formula	space group	functional	remark	result
PdCrSbO6	P42nm	r2SCAN+U and PBEsol+U	signs depend on the cell's orientation	d15 coefficient -0.3 pC/N; d31 coefficient 0.0 pC/N; d33 coefficient 0.2 pC/N
Y4Sc2C3S3	No. 15	r2SCAN + spin-orbit coupling	-	SOC-corrected r2SCAN band gap 0.26 eV